Calculated properties

We ran r2SCAN+rVV10 on cubic ordered InSb₀.₁₂₅As₀.₈₇₅ (F-43m, No. 216) and found that its reflectance at a wavelength of 450 nm is 36 %, its reflectance at a wavelength of 550 nm is 40 %, its reflectance at a wavelength of 633 nm is 41 % and its reflectance at a wavelength of 650 nm is 39 %.

We ran DFT (r2SCAN) on L12 TiCo₃ (Pm-3m, No. 221) and found that its density ρ is 8.08 g/cc, its cohesive energy is 4.88 eV per atom and its D(E_F) is 0.85 per eV per atom.